formula  symmetry  method  remark  result
CuMg26Se27  Fm-3m  B3LYP  the magnetic order is undecided  net magnetic moment 1.00 μB per formula unit
MgHfI3Cl3  R3  r²SCAN+rVV10  -  total spin moment 0.00 μB/formula unit
LiRhAl2  Fm-3m  r²SCAN+rVV10  -  magnetic moment per formula unit 0.00 μB
orthorhombic perovskite GdRhO3  -  r2SCAN meta-GGA  -  net magnetic moment 0.00 μB/formula unit